First-principles data

formula & functional & energy referenced to the starting point [eV] \\
\hline
GaN: GaN with 1 O added, and 1 Ga and 1 N removed, in charge state −1, structure 303b6c & PBEsol & -1.12 \\
HfO2: the (−111) surface of monoclinic HfO2 with 2 F and 1 H added, structure 1a8cdc & PBEsol & -0.26 \\